Conduction electrons in Zn2Ge2As3P [C2] was studied in r2SCAN + SOC (remark: The undoped crystal's own electrons and holes change the coefficient by 10 μV/K or more up to 10¹⁸ per cm³ at 900 K, and the second set's often at heavier doping and lower temperature too. Those values hang on the gap, and on giving electrons and holes the same relaxation time. r2SCAN usually makes a gap too narrow. HSE06 gives these bands a gap of 1.30 eV), where its highest power factor normalised by the relaxation time at room temperature with a Seebeck coefficient of magnitude no less than 100 microvolts per K equals 11 ×10¹⁰ W/(m K² s) and its highest power factor normalised by the relaxation time at 600 K with a Seebeck coefficient of magnitude no less than 100 microvolts per K equals 48 ×10¹⁰ W/(m K² s).
Within LDA, SrPbAlTaO6 [F-43m] (remark: doubtful: it includes the strain energy of another functional's geometry) is found to have a ΔHf of -3.11 eV/atom.
Ca2NiP [Amm2] was studied in r2SCAN, where its resistivity–mean free path product along the worst axis equals 32.3 ×10⁻¹⁶ Ω m² and its charge-current spin polarization Pj equals 2 %.
Within r2SCAN, the 121Sb nuclear gamma resonance (NGR) spectrum of Co2Sb3 [R-3c] is found to have a Sb IS vs. InSb of -0.07 mm/s, an electric quadrupole interaction parameter eQV_zz for antimony of -11.32 mm/s, a main component Vzz of the EFG tensor at Sb of 25.8 ×10²¹ V/m² and a (Vxx − Vyy)/Vzz at the Sb site of 0.16.
Hole transport in Y3CuGeS7 [P63] was studied in r2SCAN + SOC, where its Seebeck coefficient S at room temperature and doping concentration 1e+18 cm⁻³ equals 566 μV K⁻¹, its Seebeck coefficient S at room temperature and doping concentration 1e+19 cm⁻³ equals 369 μV K⁻¹, its Seebeck coefficient S at room temperature and doping concentration 1e+20 cm⁻³ equals 185 μV K⁻¹ and its Seebeck coefficient S at room temperature and doping concentration 1e+21 cm⁻³ equals 46 μV K⁻¹.
Within r2SCAN+U, Cs2UBr5F [Cm] is found to have an E_above_hull of 23 meV/atom and a calculated density of 4.43 g/cc.
Pd4As3Se5 [R3] was studied in r2SCAN, where its calculated density equals 7.40 g/cc, its energy relative to the most stable decomposition products equals 15 meV/atom, its E_coh equals 3.49 eV/atom and its DOS(EF) equals 0.44 per eV per atom.
Within r2SCAN, the (110) Al2GeO5 surface [Cmcm] (top layer 2 O, then O) is found to have a surface formation energy of 1.12 J/m^2.
Within r2SCAN shifted to the HSE06 gap, Cs3ReH8 [I-42m] is found to have a n(0) of 1.86, an electronic part of the relative permittivity (εel) of 3.46, a refractive index n (λ = 589 nm) of 1.92, an optical birefringence (λ → ∞) of 0.033, a birefringence value (Δn) at λ = 589 nm of 0.052 and an Abbe coefficient of 16.
Within r2SCAN, Ba3CoN2F [P4/mmm] is found to have a number of 5p electrons per barium atom in filled states of 5.9, a Ba 5p-band center vs. EF (occupied states) of -13.79 eV, a number of 3d electrons per cobalt atom in filled states of 7.5, a Co 3d-band center vs. EF (occupied states) of -2.52 eV, a number of 2p electrons per nitrogen atom in filled states of 4.6 and a N 2p-band center vs. EF (occupied states) of -2.33 eV.
Within r2SCAN, FeSn [C2/m] is found to have a net magnetization of 1.23 μB/atom.
BaFeBP2O9 [P-1] was studied in r2SCAN+U, where its number of 5p electrons per barium atom in filled states equals 6.0, its occupied Ba 5p band center relative to the valence band maximum equals -10.73 eV, its number of 3d electrons per iron atom in filled states equals 5.6, its occupied Fe 3d band center relative to the valence band maximum equals -5.48 eV, its number of 2p electrons per boron atom in filled states equals 1.1 and its occupied B 2p band center relative to the valence band maximum equals -6.32 eV.
Within r2SCAN+U+rVV10 shifted to the HSE06 gap, CoFe2Br8 [C2/m] is found to have a n(0) of 2.04, an electronic part of the relative permittivity (εel) of 4.18, a refractive index n (λ = 589 nm) of 2.20, an optical birefringence (λ → ∞) of 0.180, a birefringence value (Δn) at λ = 589 nm of 0.274 and an Abbe coefficient of 6.4.
ZrTiMn2Co2 [P-4m2] (2 + 2 superlattice) was studied in r2SCAN (remark: doubtful), where its polycrystalline P-wave velocity equals 5.391 km s⁻¹, its transverse wave speed cT in a polycrystalline solid equals 3.130 km s⁻¹ and its Debye temperature (elastic) equals 425.7 K.
AgZnGaTe3 [Cm] was studied in HSE06 + SOC, where its intrinsic S at T = 600 K (DOS scattering model) equals -643 μV K⁻¹ and its intrinsic S at T = 900 K (DOS scattering model) equals -416 μV K⁻¹.
C18H20N8NiO2 [P-1] was studied in r2SCAN+rVV10, where its hole mass along the a-axis equals 4.1 m_e.
Cs2NiBrCl5 [I4mm] (biaxially strained by +1.2% in the (001) plane) was studied in PBEsol, where its strain energy equals 0.349 meV/atom and its avg. in-plane stress (+ = tension) equals 0.226 GPa.
PtCu3Au4 [C2/m] was studied in r2SCAN, where its D(EF) with spin-orbit interaction equals 0.29 per eV per atom.
Within r2SCAN, Hf5Sn3Ge [P63/mcm] is found to have a main component Vzz of the EFG tensor at Sn of -8.31 ×10²¹ V/m², a (Vxx − Vyy)/Vzz at the Sn site of 0.89, a main component Vzz of the EFG tensor at Ge of 11.6 ×10²¹ V/m², a (Vxx − Vyy)/Vzz at the Ge site of 0.00, a magnitude of the Ge quadrupole coupling constant of 54.7 MHz and a frequency of the uppermost Ge NQR line of 9.12 MHz.
Within r2SCAN+rVV10, Ba4P3 [Pbam] is found to have an E_above_hull of 0.0 meV/atom, an E_coh of 4.07 eV/atom and a calculated density of 4.55 g/cc.
Sb_{Ge} in LiHo3Ge2O8F2 [C2/c] was studied in r2SCAN with HSE06 band edges (remark: 4f levels left out), where its (+/−) transition level above the valence band equals 4.10 eV and its (+/−) transition level below the conduction band equals 2.08 eV.
Within r2SCAN+rVV10 shifted to the HSE06 gap, NaAgGa2Cl8 [P-3] is found to have a n(0) of 1.73, an electronic part of the relative permittivity (εel) of 3.01, a refractive index n (λ = 589 nm) of 1.76, an optical birefringence (λ → ∞) of 0.003, a birefringence value (Δn) at λ = 589 nm of 0.003 and an Abbe coefficient of 39.
SbCu [P63/mmc] was studied in PBEsol, where its bulk resistivity × MFP, basal plane equals 8.961 10⁻¹⁶ Ω m² and its ρ × λ parallel to the c axis equals 7.769 10⁻¹⁶ Ω m².
Y8Si3PTe4 [R-3m] was studied in r2SCAN+rVV10, where its main component Vzz of the EFG tensor at Si equals 0.29 ×10²¹ V/m², its (Vxx − Vyy)/Vzz at the Si site equals 0.00, its main component Vzz of the EFG tensor at P equals 0.45 ×10²¹ V/m² and its (Vxx − Vyy)/Vzz at the P site equals 0.00.